Computed values

Compound, Space group, Functional, Result
Mg4VO5, R-3m, r2SCAN+U, "unit cell volume (hexagonal axes, 90 atoms) 850.5 Å³; volume per atom 9.450 Å³"
orthorhombic Al3InP2As2, Amm2, GFN1-xTB (tight binding), unit cell volume 361.2 Å³; number of atoms in the cell 16
orthorhombic Pd4LiO5, Pmmm, r²SCAN, unit cell volume 236.8 Å³; number of formula units Z 2
hexagonal Ga2Pd4ZrSc, P-6m2, r²SCAN, unit cell volume (8 atoms) 136.1 Å³
monoclinic YCaSi2Te6, P21, r2SCAN+rVV10, unit cell volume 610.4 Å³; number of atoms in the cell 20
Cu3Au-type SnPd3, -, PET-OMat-S (machine-learned potential), unit cell volume 65.90 Å³; number of formula units Z 1
orthorhombic Li4Cl3Br, Cmmm, PBE, unit cell volume 287.9 Å³; number of atoms in the cell 16; volume per atom 17.99 Å³
rhombohedral Mg3CaGe8, R-3m, PBEsol, unit cell volume (hexagonal axes) 769.4 Å³; number of atoms in the cell 36
Ag2InGaS4, I-42m, PET-MAD-S 1.6+D3(BJ) (machine-learned potential), unit cell volume (16 atoms) 361.0 Å³
rhombohedral AlLu3O6, R-3, r2SCANh, "unit cell volume (hexagonal axes, Z = 6) 739.2 Å³"
tetragonal GaHgS2, I4/mcm, mBEEF, unit cell volume 374.4 Å³; number of formula units Z 4
tetragonal CuTa, P4/mmm, r²SCAN, unit cell volume 29.63 Å³; number of formula units Z 1
triclinic Se3S5, P1, r2SCAN+D3(BJ), unit cell volume 210.3 Å³; number of formula units Z 1
rhombohedral Pa2La2CsAs5, R-3m, PBE, "unit cell volume (hexagonal axes, 30 atoms) 899.7 Å³; volume per atom 29.99 Å³"
hexagonal ZrTa3N4, P-6m2, PBEsol, unit cell volume 87.45 Å³; number of atoms in the cell 8; volume per atom 10.93 Å³
tetragonal LaSi2TaO8, I-4m2, PET-OMAD-S (machine-learned potential), unit cell volume 284.3 Å³; number of atoms in the cell 24